First-principles data

We ran r²SCAN+U on SnMoF6 (#2) and found that its field gradient Vzz (Sn) is -5.88 ×10²¹ V/m², its field gradient's asymmetry (Sn) is 0.18, its field gradient Vzz (Mo) is -15.0 ×10²¹ V/m², its field gradient's asymmetry (Mo) is 0.08, its quadrupole coupling size (Mo) is 7.98 MHz and its highest NQR line (Mo) is 2.39 MHz.
When C12H20Ge2O2 (#14) is calculated with r²SCAN+rVV10, the nearest neighbours (H–C) is 1.09 Å, the nearest neighbours (C–O) is 1.23 Å, the nearest neighbours (C–C) is 1.35 Å and the nearest neighbours (Ge–C) is 1.95 Å.
We ran DFT-r2SCAN on TiNb2Rh9 (#123) and found that its absorption of a small sphere in water (400 to 700 nm) is 5.8 μm²/μm³ and its absorption of a small sphere in water (700 to 1350 nm) is 2.7 μm²/μm³.
When Ti3O5 (C2/m) is calculated with DFT-PBEsol, the bulk modulus is 185 GPa.
We ran DFT-r2SCAN on melt-quenched amorphous Zr–W (62 at.% Zr and 38 at.% W) (remark: a learned potential made the glass; this method failed its lab check) and found that its total thermal conductivity (100 K) is 2.17 W/(m K), its total thermal conductivity (150 K) is 3.08 W/(m K), its total thermal conductivity (200 K) is 3.97 W/(m K), its total thermal conductivity (250 K) is 4.85 W/(m K), its total thermal conductivity (400 K) is 7.50 W/(m K) and its total thermal conductivity (500 K) is 9.30 W/(m K).
When scandium oxychloride (#59) is calculated with r²SCAN+rVV10, the rms displacement along one axis at 298 K (Sc) is 0.083 Å, the rms displacement along one axis at 298 K (O) is 0.087 Å and the rms displacement along one axis at 298 K (Cl) is 0.139 Å.
When In on Ge's site next to a vacancy of Ge in diamond-cubic Ge (Fd-3m) is calculated with DFT-r2SCAN, the transition level above valence band (-1/-2) is 0.28 eV and the transition level above valence band (-2/-3) is 0.46 eV.
When ML SnS2/Cu(110) is calculated with r²SCAN+rVV10 (remark: the sheet didn't stay whole), the unrelaxed work of separation is 3.418 J/m², the spacing is 1.601 Å, the work function of the contact is 4.482 eV and the change of vacuum level on adding the sheet is 1.129 eV.
When Mg3Cd3Se2Te4 (#156) ((0001) biaxial strain, ε = +0.5%) is calculated with MACE-MPA-0 (machine-learned potential), the energy relative to the unstrained cell is 0.327 meV/atom and the mean in-plane stress, positive in tension is 0.312 GPa.
When Li2BeSnTe4 (#82) is calculated with MACE-MPA-0 (machine-learned potential), the elastic constant C44 is 20.18 GPa, the Poisson's ratio (Hill average) is 0.298, the longitudinal speed of sound in a polycrystal is 3.237 km/s, the transverse speed of sound in a polycrystal is 1.737 km/s and the elastic Debye temperature is 186.3 K.
When Ti3Ni2IrAl3 (P-62m) is calculated with DFT-r2SCAN, the net magnetic moment is 0.19 μB/atom.
We ran r²SCAN+rVV10 on Ru(10-10) (P63/mmc) on top of AlN(10-10) (P63mc), lattice match 2 (remark: this method failed a lab check: work of separation) and found that its work of separation is 2.87 J/m².
We ran r²SCAN with HSE06 band edges on an aluminum substitutional on zinc (AlZn) in Y2ZnS4 (#62) (defect formation energy minimized over growth conditions) and found that its formation energy with Fermi level at valence band top (charge +1) is -2.46 eV, its formation energy with Fermi level at valence band top (charge 0) is 0.76 eV and its formation energy with Fermi level at valence band top (charge -1) is 4.38 eV.
We ran DFT-r2SCAN on Cu2SeCl2 (#15) and found that its absorption of a small sphere in water (400 to 700 nm) is 27 μm²/μm³ and its absorption of a small sphere in water (700 to 1350 nm) is 10 μm²/μm³.
We ran r²SCAN+rVV10 on NaTl2USe4 (P2/m) and found that its energy above hull is 17 meV/atom, its cohesive energy is 3.87 eV/atom, its density is 7.20 g/cm³ and its formation energy with spin-orbit coupling is -1.016 eV/atom.
We ran r²SCAN+rVV10 on Bi2SiO5(100) (Cmc21) on top of AlAs(110) (F-43m) and found that its shortest distance across is 1.77 Å.